Formula & Space group & System & Functional & Remark & Result \\
\hline
Tl$_2$UNpS$_6$ & #14 & Mössbauer signal from 237Np nuclei & r2SCAN+rVV10 & - & Np Mössbauer shift δ (w.r.t. NpAl$_2$) -5 mm/s \\
HgInPTe & R3m & - & r2SCAN+rVV10 & - & formation enthalpy -0.21 eV per atom \\
AgPF$_4$ & #123 & - & RPA@r2SCAN & - & formation enthalpy -1.24 eV per atom \\
orthorhombic SiSe$_2$ & - & - & r2SCAN+rVV10 and r2SCAN & - & most intense Raman peak 244 cm⁻¹; area percentage of the strongest Raman peak 52; Raman efficiency of the strongest peak 1800 ×10⁻⁹ per cm per sr; Raman scattering efficiency dS/dΩ summed over all modes 3400 ×10⁻⁹ per cm per sr; directionally averaged high-frequency permittivity 4.82 \\
CuSnBi & #216 & - & DFT-LDA & - & B$_0$ 76 GPa \\
Nb$_{14}$MoPd & #123 & - & r2SCAN meta-GGA & - & Nb 4d projected DOS at the Fermi level (states/eV per Nb atom) 0.82; Mo 4d projected DOS at the Fermi level (states/eV per Mo atom) 0.73; Pd 4d projected DOS at the Fermi level (states/eV per Pd atom) 0.17 \\
Ti$_2$Mn$_3$Ru & #194 & - & r2SCAN meta-GGA & - & (ρλ)_max (worst transport axis) 36.4 ×10⁻¹⁶ Ω m² \\
KNiPu2S4 & Cmcm & - & r2SCAN meta-GGA & - & size of the spin moment per nickel atom with spin-orbit interaction included 0.80 Bohr magnetons; size of the spin moment per plutonium atom with spin-orbit interaction included 4.48 Bohr magnetons; net spin moment with SOC 8.72 μB per formula unit \\
Hf$_2$NbSi$_2$ & #127 & - & r2SCAN meta-GGA & - & shear modulus of elasticity 118 GPa; modulus of elasticity 286 GPa; lateral contraction ratio ν 0.22; volumetric mass density 9.75 g/cm3; hydrostatic bulk modulus 167 GPa; universal anisotropy index A^U 0.17 \\
ordered Ga$_{0.2}$Al$_{0.8}$ & #139 & - & r2SCAN meta-GGA & - & current spin polarisation (positive for majority spin) 0.00 %; smallest unscreened plasma frequency for any polarisation direction 11.40 eV; maximum plasma frequency over all directions 11.54 eV; ρλ product 6.0 10⁻¹⁶ Ω m²; minimum ρλ over the transport axes 5.9 10⁻¹⁶ Ω m²; ρλ figure of merit along the least favorable axis 6.1 10⁻¹⁶ Ω m² \\
ZrTi$_5$C$_3$ & #12 & - & r2SCAN meta-GGA & - & volume per atom 13.8 Å^3/atom \\
LaMn$_3$Si$_2$ & #12 & - & r2SCAN meta-GGA & metallic, and in good metals electrons carry most of the heat & K/G 1.43; longitudinal acoustic velocity 5.29 km/s; sound velocity v$_T$ (shear mode) 3.19 km/s; average speed of sound 3.52 km/s; θ$_D$ 400 K; κ$_{ph}$,min 0.94 W m-1 K-1 \\
MgVSiO$_5$ & #1 & - & r2SCAN+U & - & mean atoms-in-molecules (AIM) charge on Mg 1.78 e; mean atoms-in-molecules (AIM) charge on V 2.24 e; mean atoms-in-molecules (AIM) charge on Si 3.31 e; mean atoms-in-molecules (AIM) charge on O -1.47 e \\
Cs3Tm3NpS8 & R-3m & - & r2SCAN+rVV10 & - & net magnetic moment excluding 4f moments 0.00 μB per formula unit \\
SmRhIn & #189 & - & r2SCAN meta-GGA & - & unscreened plasma frequency 3.39 eV; Fermi-surface rms average of v$_F$ 3.83 ×10⁵ m/s; bulk resistivity × electron mean free path 17.8 ×10⁻¹⁶ Ω m²; lowest Drude plasma frequency 2.85 eV; ω$_p$,max 4.27 eV; ρλ product along the best axis 11.3 ×10⁻¹⁶ Ω m² \\
CsNaNpBr6 & P-31c & - & HSE06 hybrid DFT & - & theoretical band gap 3.25 eV \\
Sc$_2$Zn$_3$Al$_3$ & #6 & - & r2SCAN meta-GGA & - & (ρλ)_max (worst transport axis) 17.3 ×10⁻¹⁶ Ω m² \\
WSnPt$_2$S$_8$ & #12 & - & GFN1-xTB (tight binding) & without LO-TO splitting & highest phonon wavenumber at q = 0 (without LO–TO splitting) 350 cm⁻¹ \\
Be$_2$MgCdSe$_4$ & #82 & - & HISS & - & theoretical minimum direct band gap 3.837 eV; orientationally averaged effective hole mass (harmonic average) 0.395 m_0; arithmetic mean of the Voigt and Reuss shear moduli 32.22 GPa; VRH Young's modulus 83.19 GPa; C11 102.6 GPa; C12 52.12 GPa \\
Hf2Ti4C3S3 & C2/c & - & r2SCAN meta-GGA & - & mean atoms-in-molecules (AIM) charge on Hf 1.91 e; mean atoms-in-molecules (AIM) charge on Ti 1.64 e; mean atoms-in-molecules (AIM) charge on C -2.12 e; mean atoms-in-molecules (AIM) charge on S -1.34 e \\
Li$_8$Ta$_2$O$_9$ & #2 & Li$_\text{i}$ center, in the growth environment that most promotes this defect & r2SCAN with HSE06 band edges & further charges may be stable & formation energy for E$_F$ in the middle of the band gap -0.23 eV \\
CaY$_2$ScBi$_4$ & #10 & - & r2SCAN+rVV10 & - & CIELAB lightness 67; redness (a*) 3; CIELAB b* -4; CIELAB chroma 5 \\
LaTaGe$_3$ & #194 & - & r2SCAN meta-GGA & - & (ρλ)_max (worst transport axis) 23.6 ×10⁻¹⁶ Ω m² \\
MnFeSi & #189 & - & r2SCAN meta-GGA & - & C$_{abs}$/V of a small sphere in water (400–700 nm) 14 μm²/μm³; C$_{abs}$/V of a small sphere in water (700–1350 nm) 3.8 μm²/μm³ \\
HfAs$_8$O$_{18}$ & #15 & F$_\text{O}$ center, Wyckoff site 8f, x = 0.2, y = 0.44, z = 0.56, optimal growth conditions for forming this defect & r2SCAN with HSE06 band edges & - & formation energy E$_f$ of the defect with charge +1 for a Fermi level at the top of the valence band -1.32 eV; formation energy E$_f$ of the defect with charge 0 for a Fermi level at the top of the valence band 2.06 eV; formation energy E$_f$ of the defect with charge -1 for a Fermi level at the top of the valence band 4.14 eV \\
ordered ZnSe$_{0.2}$S$_{0.8}$ & #119 & v$_\text{Zn}$ center, at (0, 0, 0.2) on a 4e lattice site & r2SCAN with HSE06 band edges & further charges may be stable & zero-phonon line for electron capture in charge state -1 1.69 eV; reorganisation energy λ for electron capture by a centre of charge -1 0.37 eV; average phonon energy ⟨ħω⟩ for electron trapping at a defect of charge -1 21 meV; lower limit of the Huang-Rhys parameter for electron capture at q = -1 17.3; classical barrier for nonradiative electron capture in the -1 charge state 1.18 eV; emission peak energy for radiative electron capture in charge state -1 1.32 eV \\
Ta$_3$VW$_4$ & #123 & (110) slab, film thickness 11.2 Å & HSE06 hybrid DFT & - & theoretical band gap 0.00 eV \\
BaTi$_2$O$_5$ & #5 & - & r2SCAN+rVV10 & - & formation enthalpy -3.45 eV per atom \\
In$_2$S$_3$ & #141 & hole carriers & r2SCAN+SOC & - & S (300 K, doping 1e+18 cm⁻³) 632 uV/K; S (300 K, doping 1e+19 cm⁻³) 433 uV/K; S (300 K, doping 1e+20 cm⁻³) 233 uV/K; S (300 K, doping 1e+21 cm⁻³) 35 uV/K \\
amorphous Al$_2$O$_3$–ZnO–P$_2$O$_5$ (47.2 mol% Al$_2$O$_3$, 42.5 mol% ZnO, 10.2 mol% P$_2$O$_5$) & - & - & r2SCAN+rVV10 & a learned potential made the glass; this method failed its lab check; its conductivities tend to be low & vibrational thermal conductivity at 100 K in the Allen–Feldman model 0.439 W m-1 K-1; vibrational thermal conductivity at 150 K in the Allen–Feldman model 0.631 W m-1 K-1; vibrational thermal conductivity at 200 K in the Allen–Feldman model 0.772 W m-1 K-1; vibrational thermal conductivity at 250 K in the Allen–Feldman model 0.874 W m-1 K-1; vibrational thermal conductivity at 400 K in the Allen–Feldman model 1.04 W m-1 K-1; vibrational thermal conductivity at 500 K in the Allen–Feldman model 1.10 W m-1 K-1 \\
MnTi$_4$Se$_8$ & #216 & - & r2SCAN meta-GGA & - & unscreened plasma frequency 1.13 eV; Fermi-surface rms average of v$_F$ 1.48 ×10⁵ m/s; bulk resistivity × electron mean free path 62.6 ×10⁻¹⁶ Ω m²; spin polarisation of the current 97 % \\
K$_2$TiSi$_6$O$_{15}$ & #2 & - & r2SCAN meta-GGA & without LO-TO splitting & highest phonon wavenumber at q = 0 (without LO–TO splitting) 1162 cm⁻¹ \\